Mg2Si (Fm-3m), (331) surface by r2SCAN+rVV10 -> surface energy σ 0.95 J m-2
Na₃InS₃ (No. 15), (111) surface by r2SCAN+rVV10 -> surface energy σ 0.41 J m-2